Computed values

rutile ruthenium dioxide / DFT-PBE / unit-cell volume (6 atoms): 63.91 Å³
Hf3PtAl3Ge2 (P-62m) / DFT-PBEsol / unit-cell volume: 152.5 Å³ / number of formula units Z: 1